crystal  space group  functional  spectral extent of optical hyperbolicity [eV]  average interband ε₂ between 800 and 2500 nm
CuGa5  Cmmm, No. 65  DFT-r2SCAN  0.00  66